monoclinic ZrPdAu₄ (space group C2/m) by r²SCAN => bulk modulus 164 GPa
V4GaSiC2 (space group P-6m2) by r²SCAN => field gradient Vzz (C) 0.04 ×10²¹ V/m², field gradient's asymmetry (C) 0.00
tetragonal SrCrIn₅ (space group P4/mmm) by r2SCAN + SOC => magnetic anisotropy constant 0.38 MJ/m³, magnetic anisotropy energy 0.43 meV per magnetic atom, magnetic anisotropy field 4.1 T, magnetic hardness parameter 2.94, bound on the energy product 11 kJ/m³, spin magnetisation 0.24 T
tetragonal dimanganese boride (space group I4/mcm) by GGA-PBE => lattice constant a 5.067 Å, lattice constant c 4.150 Å [measured: a = 5.148, c = 4.208 Å (CuAl2 type, X-ray diffraction)]
La4CuZn (space group P4/mmm) by GGA-PBEsol (remark: without LO-TO splitting) => top optical phonon 130 cm⁻¹
orthorhombic CsPu₂Cl₅ (space group Immm) by r2SCAN+rVV10 shifted to the HSE06 gap => refractive index at 589 nm (along a) 1.49, refractive index at 589 nm (along b) 1.94, refractive index at 589 nm (along c) 1.67
MgZnO2 (space group Pna21), holes by HSE06 + SOC => Seebeck coefficient at 900 K (doping 1e+18 per cm³) 855 μV/K, Seebeck coefficient at 900 K (doping 1e+19 per cm³) 656 μV/K, Seebeck coefficient at 900 K (doping 1e+20 per cm³) 458 μV/K, Seebeck coefficient at 900 K (doping 1e+21 per cm³) 264 μV/K
non-crystalline Si–B–Mg–Al–O (18.8 at.% Si, 8.3 at.% B, 6.8 at.% Mg, 3.8 at.% Al and 62.4 at.% O) by r2SCAN+rVV10 (remark: a learned potential made the glass) => harmonic heat capacity (100 K) 0.285 J/(g K), harmonic heat capacity (150 K) 0.448 J/(g K), harmonic heat capacity (200 K) 0.585 J/(g K), harmonic heat capacity (250 K) 0.700 J/(g K), harmonic heat capacity (300 K) 0.795 J/(g K), harmonic heat capacity (400 K) 0.940 J/(g K)
Sr₂V₀.₈₇₅Ti₀.₁₂₅O₄ (space group I4/mmm), chemically disordered alloy by r2SCAN+U => mean nearest neighbour distances (V–O) 1.94 Å, mean nearest neighbour distances (Ti–O) 1.96 Å
ZnMoF6 (space group C2/m) by r2SCAN+U => energy above hull 0.0 meV/atom, density 4.02 g/cm³
trigonal BaMg₂Bi₂ (space group P3̄m1), H at an interstitial site by HSE => transition level above valence band (+1/-1) 0.20 eV, transition level below conduction band (+1/-1) 0.93 eV
tetragonal Li₂HfZnIn₂ (space group I4mm) by PET-OMAD-S (machine-learned potential) => bulk modulus 53 GPa
LiFeF6 (space group P42nm) by r2SCAN+U => effective density of valence states at 300 K 1.5e+20 per cm³, distance to the next valence band of its spin 0.00 eV, distance to the valence top of the other spin 0.25 eV
hexagonal Ta₃B₄As (space group P6̄m2) by r²SCAN => bulk modulus 272 GPa
tetragonal Sc₂TaIr₅B₂ (space group P4/mbm) by r²SCAN => quadrupole coupling size (Ta) 431 MHz, highest NQR line (Ta) 92.4 MHz, field gradient's asymmetry (B) 0.18
tetragonal ordered Mg₀.₅Zn₀.₅S (space group P4̄m2) by Boltzmann equation in r2SCAN => share of the lattice thermal conductivity that is tunnelling between modes at 300 K by the Boltzmann equation in r2SCAN 0.51 %, ratio of the best direction's lattice thermal conductivity to the worst's at 300 K by the Boltzmann equation in r2SCAN 1.26, lattice thermal conductivity in its worst direction at 300 K by the Boltzmann equation in r2SCAN 15.10 W/(m K), mean width of the phonons, as a share of their frequency, in r2SCAN at 300 K 1.0 %, mean lattice thermal conductivity at 300 K by the Boltzmann equation in r2SCAN 17.67 W/(m K)